First-principles data

Within DFT (PBEsol), orthorhombic TaNbSi₂ [Pmm2] is found to have a volume of the unit cell of 62.52 Å³, a number of formula units Z of 1 and a volume per atom of 15.63 Å³.
Sr2PbGeO6 [Fm-3m] was studied in DFT (PBEsol), where its volume of the unit cell (Z = 4) equals 515.0 Å³ and its volume per atom equals 12.87 Å³.